{"compound": "NbCsOBr₄", "space_group": "C2", "method": "r²SCAN + SOC", "valence spin splitting [meV]": 60, "valence spin splitting coefficient α [eV Å]": 0.53, "conduction spin splitting [meV]": 17}
{"compound": "Ta₄ZnTe₄Se₄", "space_group": "F4̄3m", "method": "r²SCAN+rVV10 shifted to the HSE06 gap", "direct absorption at 589 nm [per μm]": 2.6, "efficiency of an ideal solar cell 0.5 μm thick by direct absorption [%]": 20.9}
{"compound": "AlLa₂Si₂", "space_group": "Pbam", "method": "r2SCAN", "electrons per atom (filled shells, Si 3p)": 2.8, "band centre from the Fermi level (filled shells, Si 3p) [eV]": -2.97}
{"compound": "C₁₇H₁₁BCl₂F₂N₂O₂", "space_group": "P1̄", "method": "r²SCAN+rVV10", "energy of formation [eV/atom]": -0.35}
{"compound": "K4Na2PBi", "space_group": "P-6m2", "method": "PBEsol", "elastic constant C44 [GPa]": 8.35, "Poisson's ratio (Hill average)": 0.255, "longitudinal speed of sound in a polycrystal [km/s]": 3.237, "transverse speed of sound in a polycrystal [km/s]": 1.856, "elastic Debye temperature [K]": 189.1}
{"compound": "magnesium diboride (0001) on a tantalum(111) substrate", "method": "r²SCAN+rVV10", "work of separation [J/m²]": 7.33, "shortest distance across [Å]": 2.36}
{"compound": "Cu₂PtPdO₄", "space_group": "P2/m", "system": "-3% [001] uniaxial strain", "method": "PBEsol", "refractive index at 193 nm": 1.059, "extinction coefficient at 193 nm": 1.216}
{"compound": "Cu₃SrO₄", "space_group": "Pm3̄n", "method": "HSE06", "volume [Å³/atom]": 11.4}
{"compound": "ordered Cd₀.₅Zn₀.₅Se₀.₅Te₀.₅", "space_group": "Cc", "system": "(010)-oriented surface, t_film = 17.2 Å", "method": "r2SCAN", "calculated band gap [eV]": 1.69}
{"compound": "film of largely disordered BePt on amorphous zirconia", "method": "r2SCAN", "remark": "a learned potential made the glass; this method failed its lab check", "effective work function [eV]": 4.248}
{"compound": "La2Pt4AgP3", "space_group": "P-4m2", "method": "r2SCAN", "wavelength (dip in reflectance) [nm]": 720, "reflectance (dip in reflectance) [%]": 39}
{"compound": "FeCr₃V₄", "space_group": "P4/mmm", "method": "r2SCAN", "mean spins with what they induce (V) [μB]": 1.4, "mean spins with what they induce (Fe) [μB]": 1.74}
{"compound": "ZnBeB", "space_group": "F4̄3m", "method": "r²SCAN+SOC", "energy of formation [eV/atom]": 0.26}
{"compound": "ZrCuTlS₃", "space_group": "Cmcm", "system": "at T = 300 K", "method": "r2SCAN", "frequency below which heat is carried in 100 nm grains (50%) [cm-1]": 101, "frequency below which heat is carried in 100 nm grains (90%) [cm-1]": 198}
{"compound": "molybdenum(110) on a barium metasilicate (001) substrate", "method": "r²SCAN+rVV10", "shortest distance across [Å]": 2.14, "interface dipole [eV]": 2.83}
{"compound": "InGa3P2As2", "space_group": "Cm", "method": "GFN1-xTB (tight binding)", "volume [Å³/atom]": 23.6}
{"compound": "silver aluminum sulfide (110) covered by magnesium germanium phosphide (110)", "method": "r²SCAN+rVV10 with dielectric-dependent hybrid r²SCAN band edges", "remark": "not checked against measurements", "valence offset (film less substrate) [eV]": 1.10, "conduction offset (film less substrate) [eV]": -0.44}
{"compound": "Cr₃VAs₄", "space_group": "P2/m", "method": "r2SCAN", "electrons per atom (filled shells, V 3d)": 3.8, "band centre from the Fermi level (filled shells, V 3d) [eV]": -1.85, "electrons per atom (filled shells, Cr 3d)": 4.9, "band centre from the Fermi level (filled shells, Cr 3d) [eV]": -2.54, "electrons per atom (filled shells, As 4s)": 1.6, "band centre from the Fermi level (filled shells, As 4s) [eV]": -11.43}
{"compound": "AlGaN (Al fraction 0.375)–InAlN (In fraction 0.25) heterointerface, (0001) orientation, at the in-plane lattice constant of GaN", "method": "HSE06 + SOC", "calculated first layer's gap [eV]": 3.881, "calculated second layer's gap [eV]": 3.569}
{"compound": "K₂H₂S", "space_group": "I4/mmm", "method": "r2SCAN", "nearest neighbours (H–H) [Å]": 0.75, "nearest neighbours (K–H) [Å]": 3.03, "nearest neighbours (H–S) [Å]": 3.19}
{"compound": "LaIr3Pd2", "space_group": "P6/mmm", "method": "r2SCAN", "plasma frequency [eV]": 4.91, "rms Fermi velocity [×10⁵ m/s]": 4.57, "resistivity times mean free path [×10⁻¹⁶ Ω m²]": 10.2, "lowest plasma frequency [eV]": 4.25, "highest plasma frequency [eV]": 5.21, "resistivity times mean free path along best axis [×10⁻¹⁶ Ω m²]": 9.47}
{"compound": "WCoLa₃O₆S₃", "space_group": "P6₃/m", "method": "r2SCAN", "static permittivity": 23.0}
{"compound": "InRhHo", "space_group": "P6̄2m", "method": "r2SCAN", "resistivity times mean free path along worst axis [×10⁻¹⁶ Ω m²]": 25.1}
{"compound": "Ca2ZrSi4O12", "space_group": "P21/m", "system": "(010) surface, ending in half a plane of CaO2 over Si2O", "method": "r2SCAN", "filled surface states above valence top [eV]": 1.35, "empty surface states below conduction bottom [eV]": 0.49, "tensile surface stress averaged over directions [N/m]": -0.5}
{"compound": "Sc₃YS₆", "space_group": "P2₁/m", "method": "r2SCAN", "vibrational free energy (50 K) [meV/atom]": 41, "vibrational free energy (100 K) [meV/atom]": 39, "vibrational free energy (200 K) [meV/atom]": 26, "vibrational free energy (298 K) [meV/atom]": 3, "vibrational free energy (600 K) [meV/atom]": -109, "vibrational free energy (1000 K) [meV/atom]": -316}
{"compound": "antimony(0001)/sodium tantalate (120)", "method": "r²SCAN+rVV10 with HSE06 band edges", "electron barrier [eV]": 0.22}
{"compound": "monoclinic Ga2S3", "space_group": "Cc", "system": "at 600 K", "method": "r2SCAN", "frequency below which heat is carried (50%) [cm-1]": 47, "frequency below which heat is carried (90%) [cm-1]": 91}
{"compound": "melt-quenched amorphous SiO₂–Bi₂O₃–HfO₂ (68.6 mol% SiO₂, 14.3 mol% Bi₂O₃, 17.1 mol% HfO₂)", "method": "r²SCAN+rVV10", "remark": "a learned potential made the glass", "density [g/cm³]": 4.91}
{"compound": "CdC₄N₂H₄Cl₂", "space_group": "C2/m", "method": "r²SCAN+rVV10", "mean Bader charge (Cd) [e]": 1.23, "mean Bader charge (C) [e]": 0.55, "mean Bader charge (N) [e]": -1.31, "mean Bader charge (H) [e]": 0.13, "mean Bader charge (Cl) [e]": -0.68}
{"compound": "chalcopyrite MgSiAs₂", "space_group": "I4̄2d", "method": "a photovoltaic cell's simulation (drift-diffusion, with HSE06's gap and AMSET on r²SCAN's bands)", "cell efficiency under the lamp [%]": 3.69, "fill factor under the lamp [%]": 72, "short-circuit current per watt under the lamp [mA/W]": 73, "open-circuit voltage under the lamp [V]": 0.71}
{"compound": "InRhMg₃", "space_group": "Cmcm", "method": "r2SCAN", "states at the Fermi level [per eV per atom]": 0.32}
{"compound": "SnPbTe₂", "system": "(112̄0)-oriented slab, approx. thickness: 9 Å, orientation: {110} (parent cubic basis), substitution: Se for outermost Te", "method": "HISS", "calculated smallest direct gap [eV]": 1.289}